Simulation summary

crystal	space group	method	result
Pb3CdSe2Te2	R3m, No. 160	LDA	volume of the conventional unit cell (hexagonal axes) 681.5 Å³; number of formula units Z 3; volume per atom 28.40 Å³
MgZn2Se3	I-4m2	HSE06	volume of the conventional unit cell (12 atoms) 290.5 Å³